CaGeF6 (Fm-3m) (on the lattice of CaTiF6) was studied in HSE06, where its mean distance to the nearest neighbour equals 1.875 Å and its mean distance from the Ge site to its 6 nearest neighbours equals 1.811 Å.

Within r2SCAN, In$_2$PdNi$_2$ (P3m1) (fixed Ni$_2$CuIn$_2$ cell) is found to have a mean distance to the nearest neighbour of 2.498 Å and a mean distance from the Pd site to its 11 nearest neighbours of 2.749 Å.

Within r2SCAN, Ga$_2$CuRu (P4/mmm) (fixed RuIrGa$_2$ cell) is found to have a mean distance to the nearest neighbour of 2.607 Å and a mean distance from the Cu site to its 8 nearest neighbours of 2.607 Å.

Within HSE06, NbKO$_3$ (P4mm) (uniaxial strain ε = -4.5% along [001]) (remark: doubtful: two programs disagree under PBEsol) is found to have a mean distance to the nearest neighbour of 2.148 Å and a shortest distance from O to its first shell of neighbours of 1.975 Å.